Q: What does r²SCAN give for amorphous Ta90Si10 oxide (remark: a learned potential made the glass)?
A: The ε_s is 16.181.

Q: What does r2SCAN+rVV10 give for Mg6InBi5 (P-1)?
A: The plasma frequency ω_p is 3.04 eV, the r.m.s. Fermi speed is 5.64 ×10⁵ m/s, the λ × ρ_0 is 32.6 ×10⁻¹⁶ Ω m², the smallest intraband plasma frequency is 2.40 eV, the largest principal plasma frequency is 3.97 eV and the resistivity–mean free path product along the best axis is 21.5 ×10⁻¹⁶ Ω m².

Task: estimate the r2SCAN+rVV10 result for SrTi3Bi4 (Fmmm).
Answer: avg. Bader charge (Sr) 1.34 e, avg. Bader charge (Ti) 0.95 e and avg. Bader charge (Bi) -1.05 e

Task: estimate the r²SCAN result for LaCoRuP2 (I-4m2).
Answer: computed E_gap 0.00 eV

Q: What does HSE06 give for W2(PO4)3 (P21/c)?
A: The largest unsigned sphere-projected magnetic moment among tungsten sites is 0.93 μ_B.

Q: What does r²SCAN give for SrIrAs (I41md)?
A: The average Bader volume of Sr is 17.9 Å3, the average Bader volume of Ir is 27.1 Å3 and the average Bader volume of As is 23.0 Å3.

Q: What does r2SCAN+rVV10 give for Cd(NH3)2Cl2 (C2/m)?
A: The m_e* (29° from [101]) is 0.37 mₑ and the electron effective mass perpendicular to that direction is 0.40 mₑ.

Q: What does HSE06 give for substitutional C on the O site (C_O) in AgVO3·H2O (Pnma) (site 4c at 0.12 0.25 0.95) (remark: further charges may be stable)?
A: The ε(+/2+) − E_v is 1.33 eV, the E_c − ε(+/2+) is 2.00 eV, the ε(−/+) − E_v is 1.94 eV, the E_c − ε(−/+) is 1.39 eV, the ε(2−/−) − E_v is 2.62 eV and the E_c − ε(2−/−) is 0.72 eV.